Simulation summary

Se0.72Sb0.28 glass by r2SCAN+rVV10 (remark: a learned potential made the glass; its conductivities tend to be high) -> κ_min (Cahill-Pohl, 300 K) 0.26 W/mK, high-temperature minimum thermal conductivity (Cahill model) 0.26 W/mK, longitudinal elastic wave speed 2.22 km s⁻¹, transverse sound velocity 1.18 km s⁻¹
Si2ON2 in Cmc21, As on O's site, in the growth that favours it most by r2SCAN with HSE06 band edges -> charge-state 0 formation energy (E_F at the VB maximum) 2.96 eV, charge-state -1 formation energy (E_F at the VB maximum) 6.20 eV